Computed values

SrBi2SnO6 (R3); r2SCAN; volume 15.6 Å³/atom